Formula	Space group	Functional	Result
cubic Rb₃BiS₄	I-43m	r2SCAN	volume of the conventional unit cell 530.7 Å³; number of formula units Z 2; volume per atom 33.17 Å³
ZnSnO2	Pm	MACE-MPA-0 (machine-learned potential)	volume of the unit cell 180.5 Å³; number of formula units Z 3
trigonal sodium dimolybdate (Na₂Mo₂O₇)	P-31m	PBE	cell volume (11 atoms) 214.5 Å³
cubic PbCl₃	Fm-3m	HSE06	unit cell volume (Z = 8) 1242 Å³; volume per atom 38.80 Å³